DFT results

Crystal & Symmetry & Theory & Remark & Result \\
\hline
Cl2 H1 Sc1 & P6_3/mmc & rev-vdW-DF2 & - & unit-cell volume 133.6 Å³; number of atoms in the cell 8; volume per atom 16.70 Å³ \\
Mg2Cd4S2Te3Se & C2 & LDA & - & unit-cell volume (24 atoms) 550.7 Å³ \\
Ga2NP & Pmc21 & r²SCAN+D3(BJ)-ATM & - & unit-cell volume 122.0 Å³; number of atoms in the cell 8 \\
Al2 As2 In1 N1 & P3m1 & PET-OMat-S (machine-learned potential) & - & unit-cell volume (Z = 1) 124.4 Å³ \\
Zr6Au2Cu & C2/m & EAM (force field) & doubtful: it relaxed to a cell whose proportions differ from the given one's by over 8% & unit-cell volume (18 atoms) 381.0 Å³; volume per atom 21.17 Å³ \\
O8 Rh1 Sr4 Ta1 & C2/m & PBEsol & - & unit-cell volume 390.3 Å³; number of formula units Z 2 \\
ordered InP0.5Sb0.5 & R3m & SevenNet-l3i5 (machine-learned potential) & - & unit-cell volume (hexagonal axes) 379.3 Å³; number of atoms in the cell 12 \\
cubic rubidium hexafluorogermanate & - & r²SCAN & doubtful & unit-cell volume 612.6 Å³; number of formula units Z 4 \\
Y3PdGa2 & P4/mmm & r²SCAN & - & unit-cell volume 134.0 Å³; number of atoms in the cell 6 \\
Rh2MnSi & R-3m & r²SCAN & - & unit-cell volume (hexagonal axes) 318.5 Å³; number of formula units Z 6 \\
Zr3TiBi2P2 & P3m1 & r²SCAN & - & unit-cell volume (8 atoms) 169.5 Å³ \\
O1 V2 & P-3m1 & PET-OMAD-S (machine-learned potential) & doubtful: it relaxed to a cell whose proportions differ from the given one's by over 8% & unit-cell volume (Z = 1) 31.07 Å³ \\
In2 Mg1 Se2 Te2 & C2 & r²SCAN & - & unit-cell volume (14 atoms) 456.3 Å³ \\
Zr2NiZn & P4/mmm & PBEsol & - & unit-cell volume (4 atoms) 67.33 Å³ \\
Bi2 O6 Sr1 & P-31m & BEEF-vdW & - & unit-cell volume 152.2 Å³; number of formula units Z 1; volume per atom 16.91 Å³ \\
Fe8 Mn6 Si6 Ti1 V3 & Pmmm & r²SCAN & - & unit-cell volume (Z = 1) 261.6 Å³ \\
C4 Mo2 Ta1 W1 & P3m1 & SOGGA & - & unit-cell volume 83.26 Å³; number of formula units Z 1; volume per atom 10.41 Å³ \\
TiV2AlC2 & P63/mmc & PBE & - & unit-cell volume 138.0 Å³; number of atoms in the cell 12 \\
cubic BaNbO3 & - & r²SCAN & - & unit-cell volume (Z = 1) 68.90 Å³ \\
Tl3Dy3HfS8 & R-3m & r²SCAN+rVV10 & - & unit-cell volume (hexagonal axes, Z = 3) 1191 Å³ \\
C1 Mo3 & Immm & r²SCAN & - & unit-cell volume (Z = 2) 106.4 Å³ \\
Pt2 S5 Ta1 Te1 & Cm & r²SCAN+D3(BJ) & - & unit-cell volume (Z = 2) 370.8 Å³ \\
Ir2 Y1 Zn1 & R3m & PBEsol & - & unit-cell volume (hexagonal axes) 222.7 Å³; number of formula units Z 3; volume per atom 18.56 Å³ \\
LuInTa2O8 & Cm & SevenNet-0 (machine-learned potential) & - & unit-cell volume 356.4 Å³; number of formula units Z 2 \\
TlInS2-III & P63/mmc & r²SCANh & - & unit-cell volume (Z = 2) 192.4 Å³ \\
iridarsenite (IrAs2) & P21/c & PBEsol & - & unit-cell volume (12 atoms) 209.2 Å³ \\
LaPt2Pb & P63/mmc & r²SCAN & - & unit-cell volume 182.7 Å³; number of formula units Z 2; volume per atom 22.84 Å³ \\
Rh1 Ta1 & P2/m & r²SCAN & - & unit-cell volume (6 atoms) 94.08 Å³ \\
Ga2 Se2 Te1 & I4_1md & r²SCAN & - & unit-cell volume 583.5 Å³; number of formula units Z 4 \\
Al5 As5 Ga1 In2 N3 & Pm & r²SCAN & - & unit-cell volume (Z = 1) 295.7 Å³ \\
hexagonal diamond silicon & P6_3/mmc & Stillinger-Weber (force field) & - & unit-cell volume (4 atoms) 80.09 Å³ \\
scandium monotelluride & P6_3/mmc & HSE06 & - & unit-cell volume (8 atoms) 199.8 Å³; volume per atom 24.98 Å³ \\